* Fe2Pd8Si [C2/m]: r2SCAN+SOC anisotropy constant K 0.41 MJ/m³, magnetocrystalline anisotropy energy 0.20 meV per magnetic atom, anisotropy field 1.7 T, magnetic hardness parameter √(K/(μ₀M_s²)) 1.20, upper bound on (BH)_max 71 kJ/m³, spin-only magnetisation 0.60 T
* lanthanum vanadite [Imma]: r2SCAN+SOC anisotropy constant K 0.081 MJ/m³, magnetocrystalline anisotropy energy 0.031 meV per magnetic atom